r2SCAN+rVV10 predicts that FrAtCl<sub>4</sub> in No. 15 has a distance between the nearest astatine and chlorine atoms of 2.58 angstrom and a distance between the nearest francium and chlorine atoms of 3.55 angstrom.